Computed values

Calculations on TaNiGe (Pnma) with DFT-PBEsol yield a volume of the conventional unit cell (Z = 4) of 165.8 Å³.
With DFT-r2SCAN, we obtain for fergusonite GdNbO4 a volume of the conventional unit cell of 304.8 Å³ and a number of formula units Z of 4.
With rigid-ion Morse (force field), we obtain for SnO2 (R32) a volume of the conventional unit cell (hexagonal axes) of 783.9 Å³ and a number of formula units Z of 9.
Calculations on In3GaP4 (Amm2) with DFT-r2SCAN yield a volume of the conventional unit cell of 389.0 Å³ and a number of formula units Z of 2.
Calculations on InScN2 (P-4m2) with DFT-PBEsol yield a volume of the conventional unit cell of 59.36 Å³ and a number of formula units Z of 1.
Calculations on NbReB4 (P-6m2) with SevenNet-l3i5 (machine-learned potential) yield a volume of the conventional unit cell of 114.0 Å³ and a number of atoms in the cell of 12.
Calculations on K2NiF4-type Rb2ZnF4 (I4/mmm) with DFT (LDA) yield a volume of the conventional unit cell (14 atoms) of 217.1 Å³.
Calculations on Cs4Ni2O5 (C2/m) with DFT-r2SCAN yield a volume of the conventional unit cell of 532.6 Å³, a number of formula units Z of 2 and a volume per atom of 24.21 Å³.
Calculations on Mg2Pd2Al (Immm) with DFT-HSE06 yield a volume of the conventional unit cell of 174.7 Å³ and a number of atoms in the cell of 10.
Calculations on AuCu2GaS4 (Fmm2) with PET-OMAD-S (machine-learned potential) yield a volume of the conventional unit cell of 596.4 Å³ and a number of formula units Z of 4.
Calculations on Al4O5 (Cmcm) with DFT-r2SCAN yield a volume of the conventional unit cell of 368.6 Å³, a number of formula units Z of 4 and a volume per atom of 10.24 Å³.
Calculations on Ag3ClI2 (Imm2) with PET-MAD-S 1.6 (machine-learned potential) yield a volume of the conventional unit cell (Z = 2) of 388.1 Å³.
Calculations on NiIr7 (Fm-3m) with r²SCAN+rVV10 yield a volume of the conventional unit cell (32 atoms) of 440.9 Å³.
With HSEsol, we obtain for Tl4SiS4 (Cc) a volume of the conventional unit cell (Z = 4) of 982.1 Å³.
With PET-OMat-S (machine-learned potential), we obtain for MgPb2Sn3Te6 (C2/m) a volume of the conventional unit cell (Z = 2) of 790.5 Å³ and a volume per atom of 32.94 Å³.
Calculations on Mg4Si3GeP2As6 (P1) with DFT-HSE06 yield a volume of the conventional unit cell (16 atoms) of 367.2 Å³.
With DFT-PBE, we obtain for cubic perovskite KMnF3 (Pm-3m) (remark: not the ground state) a volume of the conventional unit cell (5 atoms) of 76.65 Å³ and a volume per atom of 15.33 Å³.
With DFT-r2SCAN, we obtain for Ca2PN3 (Cmce) a volume of the conventional unit cell of 600.0 Å³ and a number of atoms in the cell of 48.
Calculations on Sc4ZnCd3Sn4 (Imm2) with DFT-PBEsol yield a volume of the conventional unit cell of 507.6 Å³ and a number of atoms in the cell of 24.
Calculations on Ca3Cu2Si2 (Immm) with DFT-r2SCAN yield a volume of the conventional unit cell of 314.0 Å³ and a number of formula units Z of 2.
With BLYP, we obtain for almandine (Fe3Al2Si3O12) a volume of the conventional unit cell of 1619 Å³, a number of atoms in the cell of 160 and a volume per atom of 10.12 Å³.
With vdW-DF3-opt1, we obtain for Zn4S3Te (R3m) a volume of the conventional unit cell (hexagonal axes, 24 atoms) of 513.3 Å³.
Calculations on MnNbF8 (Cmmm) with r²SCAN+U+rVV10 yield a volume of the conventional unit cell of 245.6 Å³ and a number of atoms in the cell of 20.
With DFT-r2SCAN, we obtain for VMo3 (Fm-3m) a volume of the conventional unit cell (Z = 4) of 239.8 Å³.
Calculations on Cs3Na2LaCl9 (P-3m1) with r²SCAN+rVV10 yield a volume of the conventional unit cell (Z = 1) of 473.7 Å³.
Calculations on PbSi3O8 (Cmmm) with DFT-PBE yield a volume of the conventional unit cell (Z = 2) of 228.2 Å³.
With DFT-PBE, we obtain for LaRh2Ge2 (I4/mmm) a volume of the conventional unit cell of 192.4 Å³ and a number of formula units Z of 2.
Calculations on Ag3AsO3 (R3c) with DFT-r2SCAN yield a volume of the conventional unit cell (hexagonal axes, Z = 6) of 595.7 Å³ and a volume per atom of 14.18 Å³.
With optB86b-vdW, we obtain for Ba2ZrSnO6 (Fm-3m) a volume of the conventional unit cell of 580.7 Å³ and a number of formula units Z of 4.
With DFT-PBEsol, we obtain for CuSnZn2O4 (P2/m) a volume of the conventional unit cell of 102.7 Å³ and a number of atoms in the cell of 8.
With DFT-r2SCAN, we obtain for Pd6BiSe2 (I4mm) a volume of the conventional unit cell of 333.2 Å³ and a number of formula units Z of 2.
Calculations on Pt2CuAs (Fm-3m) with DFT-PBEsol yield a volume of the conventional unit cell of 231.3 Å³ and a number of formula units Z of 4.